Simulation summary

r2SCAN+rVV10 predicts that AuBi in P6_3/mmc has a states at the Fermi level per eV per atom of its element (Au 5d) of 0.098, a states at the Fermi level per eV per atom of its element (Bi 6s) of 0.028 and a states at the Fermi level per eV per atom of its element (Bi 6p) of 0.58. DFT (r2SCAN) gives Ir2HfGa in I4/mmm a states at the Fermi level per eV per atom of its element (Ir 5d) of 0.19, a states at the Fermi level per eV per atom of its element (Hf 5d) of 0.20, a states at the Fermi level per eV per atom of its element (Ga 4s) of 0.024 and a states at the Fermi level per eV per atom of its element (Ga 4p) of 0.13. DFT (r2SCAN) gives Ta6Mo5Fe in Immm a states at the Fermi level per eV per atom of its element (Ta 5d) of 0.32, a states at the Fermi level per eV per atom of its element (Mo 4d) of 0.57 and a states at the Fermi level per eV per atom of its element (Fe 3d) of 0.83. DFT (r2SCAN) gives Zr2TiPt in P4/mmm a states at the Fermi level per eV per atom of its element (Zr 4d) of 0.88, a states at the Fermi level per eV per atom of its element (Ti 3d) of 0.63 and a states at the Fermi level per eV per atom of its element (Pt 5d) of 0.25.